Computed values

| formula | space group | case | theory | calculated band gap E_g [eV] |
|---|---|---|---|---|
| MgAl2O4 | Cmcm | +3.6% biaxial strain in the (001) plane, other dimensions held | TM | 4.53 |
| CaCo3Fe8O16 (calcium cobalt iron oxide) | R3m, #160 | - | r²SCAN+U | 1.05 |
| LaMn9Si4 (lanthanum manganese silicide) | I4/mcm, #140 | - | r2SCAN | 0.00 |
| Cu2RhS4 (copper rhodium sulfide) | Imma, #74 | - | HSE06 | 0.00 |
| KRhSeS | R3m, #160 | - | r2SCAN | 1.20 |
| RhCu5 | Cmmm | (100) surface, 7.3 Å film | HSE06 | 0.00 |
| AcAt3 | P63/m | - | r2SCAN | 2.89 |
| In3Ga8Sn | P3m1 | - | r2SCAN | 0.00 |